Calculated properties

r2SCAN run on Sr2CeF8 in I-42m, #121 finished: distance to the next conduction band = 0.04 eV, hole mass = 11 m_e, hole density of states mass = 19 m_e, effective density of valence states at 300 K = 2.1e+21 per cm³, distance to the next valence band = 0.00 eV